DFT results

When trigonal Mg2NaCsSb2 in P-3m1 is calculated with SevenNet-l3i5 (machine-learned potential), the G_Hill is 8.13 GPa, the modulus of elasticity (Hill average) is 20.97 GPa, the C11 is 35.82 GPa, the C12 is 16.44 GPa, the C13 is 11.76 GPa and the C33 is 15.44 GPa.